Simulation summary

DFT (r2SCAN) run on Na2CaP4O12 [P4/nbm] finished: vibrational entropy S_vib at T = 50 K = 17 J/(mol K), vibrational entropy S_vib at T = 100 K = 74 J/(mol K), vibrational entropy S_vib at T = 200 K = 200 J/(mol K), vibrational entropy S_vib at T = 298 K = 310 J/(mol K), vibrational entropy S_vib at T = 600 K = 562 J/(mol K), vibrational entropy S_vib at T = 1000 K = 781 J/(mol K)
r2SCAN+rVV10 run on SiAsTe3 [R-3] finished: vibrational entropy S_vib at T = 50 K = 38.0 J/(mol K), vibrational entropy S_vib at T = 100 K = 90.0 J/(mol K), vibrational entropy S_vib at T = 200 K = 160.5 J/(mol K), vibrational entropy S_vib at T = 298 K = 206.0 J/(mol K), vibrational entropy S_vib at T = 600 K = 290.0 J/(mol K), vibrational entropy S_vib at T = 1000 K = 353.5 J/(mol K)